## B2CN (space group Pmma, No. 51)
DFT (r2SCAN) results
net magnetisation per formula unit: 0.00 μB

## Rb2Mn2(TeO3)3 (space group R3m)
r2SCAN+U results
net magnetisation per formula unit: 0.00 μB

## VWSe2S2 (space group P-6m2)
r2SCAN+rVV10 results
remark: the magnetic order is undecided
net magnetisation per formula unit: 1.00 μB

## Th2S3 (space group Pnma, No. 62)
DFT-PBEsol results
net magnetisation per formula unit: 0.00 μB

## ZnGaGeN3 (space group P2_1, No. 4)
hybrid DFT (HSE06) results
net magnetisation per formula unit: 0.00 μB

## SrIr2B2 (space group Fddd, No. 70)
DFT (r2SCAN) results
net magnetisation per formula unit: 0.00 μB

## Pt3FeNi4 (space group Pmm2, No. 25)
AM05 results
remark: another spin order may be lower
net magnetisation per formula unit: 6.44 μB

## Th2SiC (space group R-3m, No. 166)
r2SCAN+rVV10 results
net magnetisation per formula unit: 0.00 μB

## clinopyroxene NaGe2VO6
r2SCAN+U results
net magnetisation per formula unit: 0.00 μB

## Nb3AsTe3 (space group P6_3/m, No. 176)
DFT (r2SCAN) results
net magnetisation per formula unit: 0.00 μB

## GdCoC2 (space group Cc)
DFT-PBEsol results
remark: another spin order may be lower
net magnetisation per formula unit: 7.02 μB

## TiTa4 (space group C2/m)
DFT (r2SCAN) results
net magnetisation per formula unit: 0.00 μB